Reported measurements

composition, source, unit cell volume [Å³]
"TiIr3 (AuCu3 type, Pm-3m, Z = 1)", experimental, 57.07